DFT results

crystal	symmetry	theory	R(450 nm) [%]	R(550 nm) [%]	R(633 nm) [%]	R(650 nm) [%]
MgTaPd14 intermetallic	P4/mmm, No. 123	r2SCAN meta-GGA	63	64	67	66
Ba2Cu3AlGe4	P-4m2	r2SCAN meta-GGA	46	42	40	41
NbRhGa intermetallic	P-6m2, No. 187	r2SCAN meta-GGA	59	59	60	60
ordered RhIn0.5Ga0.5	P4/mmm, No. 123	r2SCAN meta-GGA	46	46	48	49
Sc3TiN4 (scandium titanium nitride)	Cmmm, No. 65	r2SCAN meta-GGA	27	23	12	10
Pt3Ge (platinum germanide)	Cmcm, No. 63	r2SCAN meta-GGA	53	57	58	58
Rh5Al intermetallic	Cmmm, No. 65	r2SCAN meta-GGA	70	74	74	74
ordered CaPt2Ge1.5Si0.5	P-4m2, No. 115	r2SCAN meta-GGA	44	60	67	67
Hf2Al4C5	R-3m	r2SCAN meta-GGA	23	44	40	38
CaPt5Ga2 intermetallic	Immm, No. 71	r2SCAN meta-GGA	61	58	57	56
SrIr2Al3	Cmcm	r2SCAN meta-GGA	42	45	56	59
Ho5In3 intermetallic	P6_3/mcm, No. 193	r2SCAN meta-GGA	45	58	56	55
BaRh5P2 (barium rhodium phosphide)	Immm, No. 71	r2SCAN meta-GGA	53	56	56	57
CaAu10Ga2	Fmmm	r2SCAN meta-GGA	61	75	75	75
MnFeRuGe	F-43m	r2SCAN meta-GGA	53	49	50	51
Sc2ZnIn intermetallic	P4/mmm, No. 123	r2SCAN meta-GGA	49	53	54	55
Sc4MgRh2Pd	R-3m	r2SCAN meta-GGA	34	42	44	45
Mg8RhIn2 intermetallic	Immm, No. 71	r2SCAN meta-GGA	71	69	68	67
NbRuPdPt intermetallic	Pmmm, No. 47	r2SCAN meta-GGA	63	66	65	65
Sr2PdAlO6 (strontium palladium aluminum oxide)	I4/m, No. 87	r2SCAN meta-GGA	28	25	20	19
YbCuSi (ytterbium copper silicide)	P6_3/mmc, No. 194	r2SCAN meta-GGA	58	67	72	73
Hf2Pt9Ga intermetallic	P4/mmm, No. 123	r2SCAN meta-GGA	59	57	58	58
Sr2ZrPd3As4 (strontium zirconium palladium arsenide)	P-4m2, No. 115	r2SCAN meta-GGA	35	40	41	41
Hf3Pd4Ge2Si2	Immm	r2SCAN meta-GGA	50	47	50	50
La6CoIr2Pt	R3	r2SCAN meta-GGA	46	48	49	51
Mg4NiRh intermetallic	P4/mmm, No. 123	r2SCAN meta-GGA	54	49	55	58
YScAgAl intermetallic	F-43m, No. 216	r2SCAN meta-GGA	41	44	51	51
Sc4MgIn5	P4/mmm	r2SCAN meta-GGA	57	55	52	52
TiFe4Sn intermetallic	F-43m, No. 216	r2SCAN meta-GGA	54	54	57	59
SrPtSbO6	P312, No. 149	r2SCAN meta-GGA	12	10	10	11
Ba3Nb2O5S2	I4/mmm, No. 139	r2SCAN meta-GGA	14	9	3	3
PtCuAgIn	F-43m	r2SCAN meta-GGA	44	62	73	78